Calculated properties

| compound | space group | method | remark | result |
|---|---|---|---|---|
| Mg$_2$PCl | R3m | LDA | doubtful: it relaxed to a cell whose proportions differ from the given one's by over 8% | cell volume (hexagonal axes, 12 atoms) 285.3 Å³ |
| La$_4$N$_3$F | R$\bar{3}$m | r²SCAN | - | unit cell volume (hexagonal axes) 442.1 Å³; number of atoms in the cell 24 |
| AgNaI$_2$O$_6$ | Pc | MACE-MPA-0 (machine-learned potential) | doubtful: it relaxed to a cell whose proportions differ from the given one's by over 8% | unit cell volume 374.8 Å³; number of atoms in the cell 20 |
| CuLi$_3$F$_6$ | P2$_1$/c | PBE | - | volume of the conventional unit cell 200.9 Å³; number of atoms in the cell 20; volume per atom 10.04 Å³ |
| BaKI$_3$ | P4/mbm | WC | - | unit cell volume 518.5 Å³; number of formula units Z 2 |
| VNaSi$_2$O$_6$ | C2/c | r2SCAN+U | - | cell volume V 428.0 Å³; number of formula units Z 4 |
| Al$_5$In$_2$AsSb$_3$P$_3$ | Cm | PET-MAD-S 1.6 (machine-learned potential) | - | volume of the unit cell 719.9 Å³; number of formula units Z 2 |
| Hg$_5$Na$_{13}$ | P$\bar{3}$m1 | PBE | - | cell volume 514.4 Å³; number of formula units Z 1 |
| Ga$_2$NCl | P3m1 | rVV10 | - | unit cell volume 319.5 Å³; number of atoms in the cell 16; volume per atom 19.97 Å³ |
| tetragonal VLaO$_4$ | - | r²SCAN | - | conventional cell volume (Z = 4) 364.6 Å³; volume per atom 15.19 Å³ |
| Cd2Ta3O8 | C2/m | LDA | - | unit cell volume 332.0 Å³; number of atoms in the cell 26 |
| Cd$_4$S$_2$SeTe | P3m1 | AM05 | - | cell volume V 225.8 Å³; number of atoms in the cell 8 |